[DFT-r2SCAN] Cr3Rh7 (C2/m) (remark: not the ground state): net moment = 5.76 μB/formula unit
[DFT-r2SCAN] CuPtSi (F-43m, no. 216): total magnetization = 0.00 μB per formula unit
[DFT-r2SCAN] Nb2WCo5Ni4 (Pmm2) (remark: another spin order may be lower): net magnetic moment = 0.79 μB per formula unit
[DFT-r2SCAN] GeS2 (I-42d): magnetic moment = 0.00 μB per formula unit